Computed values

Compound; Space group; Theory; Result
rhombohedral LiCa3PtO6; R-3c; DFT-r2SCAN; volume of the conventional unit cell (hexagonal axes, 66 atoms) 790.7 Å³
NbWSSe3; P3m1; rev-vdW-DF2; "volume of the conventional unit cell 124.9 Å³; number of formula units Z 1; volume per atom 20.82 Å³"
tetragonal BaCo2Bi2O; P4/mmm; MACE-MPA-0 (machine-learned potential); "volume of the unit cell (6 atoms) 148.3 Å³; volume per atom 24.72 Å³"
cubic MgAuAgIn; F-43m; MACE-MPA-0 (machine-learned potential); "volume of the unit cell 305.8 Å³; number of formula units Z 4; volume per atom 19.11 Å³"